DFT results

## CmPS₃ (space group P1̄)
r2SCAN+rVV10 results
unit-cell volume (20 atoms): 479.8 Å³

## V₅Au (space group Cmmm)
vdW-DF results
unit-cell volume: 176.1 Å³
number of atoms in the cell: 12

## LiCdBS₃ (space group Cc)
r2SCAN+rVV10 results
unit-cell volume (24 atoms): 474.0 Å³

## WP2 (space group Immm)
r2SCAN+rVV10 results
unit-cell volume (Z = 4): 178.8 Å³

## NiIr (space group P4/mmm)
DFT (PBE) results
unit-cell volume (Z = 1): 25.51 Å³
volume per atom: 12.75 Å³

## Co₄HfNbSi₄ (space group Cmmm)
RPBE results
unit-cell volume: 267.7 Å³
number of formula units Z: 2
volume per atom: 13.38 Å³

## AlIn₂N₃ (space group P3̄m1)
DFT (PBE) results
unit-cell volume (6 atoms): 68.94 Å³
volume per atom: 11.49 Å³

## Zn₂GaO₂(BO₃) (space group Pbam)
r2SCAN meta-GGA results
unit-cell volume: 343.4 Å³
number of formula units Z: 4
volume per atom: 9.540 Å³